Calculated properties

Within r²SCAN, OsRhPtNi [Pmmm] is found to have a unit cell volume (4 atoms) of 53.98 Å³.

Within r²SCAN+rVV10, GaAl2As3 [I-4m2] is found to have a conventional cell volume of 271.8 Å³, a number of atoms in the cell of 12 and a volume per atom of 22.65 Å³.

Within r²SCAN+rVV10, BiGeRuO7 [P-1] is found to have a volume of the unit cell of 280.6 Å³ and a number of formula units Z of 2.

Within PET-OMAD-S (machine-learned potential), In5AlAs6 [Pmm2] is found to have a cell volume (Z = 1) of 327.4 Å³ and a volume per atom of 27.28 Å³.